Calculated properties

Ga$_{2}$Y [P6/mmm] by GGA-PBE => unit cell volume (3 atoms) 63.68 Å³
GaI$_{2}$Y$_{2}$ [R$\bar{3}$m] by optB86b-vdW => unit cell volume (hexagonal axes, Z = 3) 473.4 Å³